Formula & Space group & Theory & Result \\
\hline
EuMn2O5 & Pbam, #55 & r2SCAN+U & magnetisation 1.67 T; spin polarisation at Fermi level 100 % \\
C16H18CuO10 & P-1, #2 & r2SCAN+rVV10 & magnetisation 0.029 T \\
Ni3PtCu & C2/m, #12 & r²SCAN & magnetisation 0.43 T; spin polarisation at Fermi level -64 % \\
VCoB & Pmma, #51 & r²SCAN & magnetisation 0.63 T; spin polarisation at Fermi level 53 % \\